chromium dinitride in P-6m2 / r2SCAN / cell volume (3 atoms): 23.37 Å³
beryllium diphosphide in P21/c / PBEsol / cell volume (Z = 8): 383.7 Å³ / volume per atom: 15.99 Å³
alpha-Fe2O3 in R-3c / LAK / cell volume (hexagonal axes, 30 atoms): 307.8 Å³
ordered Cs0.5Rb0.5VAs2 in F-43m / HSE06 / cell volume (32 atoms): 1140 Å³
ordered Hf3Al0.5Ga0.5 in P-6m2 / SevenNet-0 (machine-learned potential) / cell volume (8 atoms): 162.6 Å³ / volume per atom: 20.32 Å³
WMoTe4 in P-6m2 / LDA / cell volume: 142.7 Å³ / number of formula units Z: 1
SrBrI in P4/nmm / AM05 / cell volume: 208.6 Å³ / number of atoms in the cell: 6
ScInCS in P2/m / r2SCAN / cell volume (Z = 2): 128.9 Å³
In2S2Te in R3m / r2SCAN+D3(BJ) / cell volume (hexagonal axes, 15 atoms): 378.1 Å³ / volume per atom: 25.21 Å³
hexagonal-diamond germanium / GFN1-xTB (tight binding) / cell volume: 97.40 Å³ / number of atoms in the cell: 4
PtNi3Ge2Si2 in Pm / r2SCAN / cell volume (8 atoms): 107.3 Å³ / volume per atom: 13.42 Å³
NaMn3CrSe5 in Ama2 / HSE06 / cell volume (Z = 4): 814.8 Å³ / volume per atom: 20.37 Å³